Crystal & Symmetry & Method & Remark & Result \\
\hline
ordered In₀.₅Al₀.₅N & P3m1 & PET-MAD-S 1.6+D3(BJ) (machine-learned potential) & - & unit cell volume (4 atoms) 51.03 Å³; volume per atom 12.76 Å³ \\
Cs₂HgPb & I-42d & r²SCAN & - & volume of the conventional unit cell 3102 Å³; number of formula units Z 16 \\
HfSnGe2O8 & Cmmm & GGA-PBEsol & - & volume of the unit cell 261.4 Å³; number of formula units Z 2; volume per atom 10.89 Å³ \\
antifluorite lithium selenide & Fm-3m & optB86b-vdW & - & volume of the unit cell (Z = 4) 214.2 Å³ \\
fcc lanthanum & - & r²SCAN & - & cell volume 148.5 Å³; number of atoms in the cell 4 \\
Sc₂V₂SnGe & I4mm & GGA-PBEsol & - & cell volume 214.4 Å³; number of formula units Z 2 \\
Zr₃TiSe₈ & Pmm2 & PBE+U+D3(BJ) & doubtful: it relaxed to a cell whose proportions differ from the given one's by over 8% & unit-cell volume 302.9 Å³; number of formula units Z 1 \\
AlB2-type TaB2 & P6/mmm & r²SCAN & - & unit cell volume (3 atoms) 27.33 Å³ \\
YNi₄CuP₃ & Cmcm & r²SCAN & - & volume of the unit cell 471.6 Å³; number of formula units Z 4 \\
full-Heusler Pd₂HfGa & - & GGA-PBE & - & cell volume 265.6 Å³; number of formula units Z 4 \\
LiCuF4 & P21/c & r²SCAN & - & cell volume 122.9 Å³; number of atoms in the cell 12; volume per atom 10.24 Å³ \\
Y₃Hf₂N₅ & C2/m & r²SCAN & - & conventional cell volume 263.8 Å³; number of atoms in the cell 20; volume per atom 13.19 Å³ \\
RbCuTeS3 & P213 & r2SCAN+rVV10 & - & unit cell volume (Z = 4) 717.8 Å³ \\
CSi₂ & Cm & GGA-PBEsol & - & cell volume V (24 atoms) 310.9 Å³ \\
Cd₂InBiO₆ & R3 & r²SCAN & - & unit cell volume (hexagonal axes, Z = 3) 398.7 Å³ \\
La₇PdCl₁₂ & P-1 & r2SCAN+rVV10 & - & unit cell volume 1182 Å³; number of atoms in the cell 40; volume per atom 29.56 Å³ \\
Tl₃As & Pm-3m & r²SCAN & - & cell volume 111.4 Å³; number of formula units Z 1; volume per atom 27.85 Å³ \\
TiW₂Cu & P4mm & r²SCAN & - & unit cell volume (Z = 1) 60.01 Å³ \\
face-centered cubic argon & - & r2SCAN+D3(BJ) & doubtful & volume of the unit cell (4 atoms) 148.6 Å³ \\
antifluorite potassium selenide & - & vdW-DF3-opt2 & - & unit cell volume 442.2 Å³; number of atoms in the cell 12 \\
boron nitride & P-6m2 & rev-vdW-DF2 & - & volume of the conventional unit cell (4 atoms) 35.65 Å³ \\
PtAgCuAl & Pmmm & EAM (force field) & doubtful: it relaxed to a cell whose proportions differ from the given one's by over 8% & cell volume V (Z = 1) 58.48 Å³; volume per atom 14.62 Å³ \\
rubidium auride & P-6m2 & r²SCAN & - & cell volume 83.47 Å³; number of atoms in the cell 2 \\
MgZnSiO4 & Cmc21 & GGA-PBEsol & - & cell volume 248.3 Å³; number of atoms in the cell 28; volume per atom 8.869 Å³ \\